Calculated properties

crystal	space group	method	result
AgGaTe<sub>2</sub>	P-4m2	LC-ωPBE	cell volume 116.8 Å³; number of atoms in the cell 4
InHfZr<sub>2</sub>N<sub>4</sub>	P2/m	HSE06	volume of the unit cell (Z = 1) 95.96 Å³
Cr5Si2B6	Amm2	r2SCAN	volume of the unit cell 237.6 Å³; number of formula units Z 2; volume per atom 9.140 Å³
Ag<sub>2</sub>BaSiS<sub>4</sub>	I-42m	HSE06	unit cell volume (Z = 2) 372.5 Å³; volume per atom 23.28 Å³
Ba<sub>2</sub>CuTaS<sub>6</sub>	P-3m1	r2SCAN	unit cell volume 227.4 Å³; number of formula units Z 1
TaZn<sub>3</sub>	P-6m2	TM	unit cell volume (Z = 1) 60.56 Å³
CaCuIn<sub>2</sub>	Cmcm	r2SCAN	unit cell volume (Z = 4) 353.1 Å³
CaRh<sub>2</sub>Sn<sub>2</sub>	Fmmm	r2SCAN+rVV10	unit cell volume (Z = 4) 428.0 Å³